DFT results

A tellurium vacancy defect in Mo1 O6 Te1 in R-3 was studied in HSE06 (remark: further charges may be stable), where its transition level above valence band (+2/0) equals 0.40 eV, its transition level below conduction band (+2/0) equals 2.47 eV, its transition level above valence band (0/-2) equals 1.22 eV, its transition level below conduction band (0/-2) equals 1.65 eV, its transition level above valence band (-2/-6) equals 1.94 eV and its transition level below conduction band (-2/-6) equals 0.94 eV.
Within PBEsol, InAl3Sb2P2 in P3m1 is found to have a bulk modulus of 62 GPa.